- C2H5N3S2 [P21/c]: r2SCAN+rVV10 volume of the unit cell 562.6 Å³, number of formula units Z 4
- Y-Mg-Pd-Zn compound Y₂MgPd₅Zn₂ [P4/mbm]: r2SCAN meta-GGA volume of the unit cell (20 atoms) 351.2 Å³, volume per atom 17.56 Å³
- AcBC₂N₂ [R3̄m]: r2SCAN meta-GGA volume of the unit cell (hexagonal axes, 18 atoms) 241.2 Å³
- lanthanum copper oxysulfide [P4/nmm]: r2SCAN meta-GGA volume of the unit cell 135.2 Å³, number of formula units Z 2
- Ga3Al2AsP4 [Imm2]: r2SCAN meta-GGA volume of the unit cell 416.9 Å³, number of formula units Z 2, volume per atom 20.84 Å³
- Y₄Sb₃Bi [I4/mmm]: r2SCAN meta-GGA volume of the unit cell (16 atoms) 485.6 Å³, volume per atom 30.35 Å³
- perovskite magnesium metagermanate [Pnma]: PET-MAD-S 1.6 (machine-learned potential) volume of the unit cell 183.5 Å³, number of formula units Z 4, volume per atom 9.175 Å³
- Ag-Cu-Al compound AgCu₂Al₃ [P2/m]: DFT-LDA volume of the unit cell (Z = 1) 82.87 Å³
- alpha-wolfram: rev-vdW-DF2 volume of the unit cell 31.87 Å³, number of atoms in the cell 2
- Au2TiAl [P4/mmm]: r2SCAN meta-GGA volume of the unit cell 65.90 Å³, number of formula units Z 1
- Zn₃SeS₂ [P3m1]: HSE06 hybrid DFT volume of the unit cell (Z = 1) 126.1 Å³, volume per atom 21.01 Å³
- gallium antimonate [Cmmm]: r2SCAN+U volume of the unit cell (12 atoms) 129.2 Å³
- O3-sodium chromium oxide [R3̄m]: HSE06 hybrid DFT volume of the unit cell (hexagonal axes, Z = 3) 121.7 Å³
- TaWNb [Amm2]: r2SCAN meta-GGA volume of the unit cell 206.0 Å³, number of atoms in the cell 12
- Gd-Pt compound GdPt₂ [Fd3̄m]: rev-vdW-DF2 volume of the unit cell 453.1 Å³, number of formula units Z 8, volume per atom 18.88 Å³
- LuMoO₄Cl [P1̄]: r2SCAN+SOC volume of the unit cell 233.8 Å³, number of atoms in the cell 14
- Y2PdCuGa4 [Amm2]: r2SCAN meta-GGA volume of the unit cell 286.7 Å³, number of atoms in the cell 16
- NaHfPO5 [C2/c]: HSE06 hybrid DFT (remark: doubtful: two programs disagree under PBEsol) volume of the unit cell 405.2 Å³, number of atoms in the cell 32, volume per atom 12.66 Å³
- HfScGaAl [Imma]: DFT (PBE) volume of the unit cell (16 atoms) 301.9 Å³
- Zn₂GeTe₄ [P3̄m1]: r2SCAN+rVV10 volume of the unit cell (7 atoms) 203.6 Å³
- Ta3Sb [Pm-3n]: r2SCAN meta-GGA volume of the unit cell (Z = 2) 146.8 Å³, volume per atom 18.35 Å³
- UHBrCl [R3m]: r2SCAN+rVV10 volume of the unit cell (hexagonal axes) 272.3 Å³, number of atoms in the cell 12, volume per atom 22.69 Å³
- plumbic oxide [I4/m]: r2SCAN meta-GGA volume of the unit cell (Z = 8) 424.2 Å³
- gadolinium manganese carbide (Gd₅Mn₂C₆) [R3̄m]: PBE+U volume of the unit cell (hexagonal axes) 602.2 Å³, number of atoms in the cell 39, volume per atom 15.44 Å³